First-principles data

Na3W2O7 (space group Cmc21) was studied in GGA-PBEsol, where its total magnetic moment equals 0.00 μB per formula unit. Within r²SCAN, La5Ti2O12 (space group C2/m) (remark: the magnetic order is undecided) is found to have a total magnetic moment of 1.00 μB per formula unit. HgZn2S3 (mercury zinc sulfide) (space group Cc) was studied in r2SCAN+rVV10, where its total magnetic moment equals 0.00 μB per formula unit. Within r²SCAN, AsCuO5Rh (space group C2/c) is found to have a total magnetic moment of 0.00 μB per formula unit. Within revPBE, W3Fe intermetallic (space group R-3m) (remark: another spin order may be lower) is found to have a total magnetic moment of 2.19 μB per formula unit. RbAlMo2O8 (rubidium aluminum molybdenum oxide) (space group P-3m1) was studied in r2SCAN+rVV10, where its total magnetic moment equals 0.00 μB per formula unit. BiCd2O6P (space group Pna21) was studied in r²SCAN, where its total magnetic moment equals 0.00 μB per formula unit. Within HSE06+D3, CuAlS2 (copper aluminum sulfide) (space group Cmmm) is found to have a total magnetic moment of 0.00 μB per formula unit.